Calculated properties

Q: What does DFT-PBEsol give for Ba4BiTe2Br (space group I4/mmm, No. 139)?
A: The unit cell volume (16 atoms) is 663.5 Å³ and the volume per atom is 41.47 Å³.

Q: What does r2SCANh give for La12Bi3SbO28 (space group C2/m, No. 12)?
A: The unit cell volume (Z = 2) is 1382 Å³.

Task: estimate the PET-OMat-S (machine-learned potential) result for LaPt2Cu (space group Cmmm, No. 65).
Answer: unit cell volume 149.0 Å³ and number of formula units Z 2

Q: What does DFT-r2SCAN give for In3Ga2Al2As7 (space group R3m, No. 160)?
A: The unit cell volume (hexagonal axes, 42 atoms) is 1058 Å³.

Task: estimate the DFT-PBEsol result for Ag2In (space group Cmcm).
Answer: unit cell volume (Z = 4) 219.7 Å³

Q: What does DFT-r2SCAN give for Y6Ru5Pt (space group Immm, No. 71)?
A: The unit cell volume is 473.5 Å³ and the number of formula units Z is 2.

Q: What does DFT-r2SCAN give for Sr4BiSbO (space group Cmcm, No. 63)?
A: The unit cell volume is 875.8 Å³, the number of formula units Z is 4 and the volume per atom is 31.28 Å³.

Q: What does WC give for CaTiB4 (space group P6/mmm)?
A: The unit cell volume (Z = 1) is 59.93 Å³.